crystal, space group, theory, lowest optical phonon at the zone centre (negative if imaginary) [cm⁻¹]
Co-Fe-Pb compound Co2FePb, "Fm-3m, #225", DFT (PBEsol), 149.7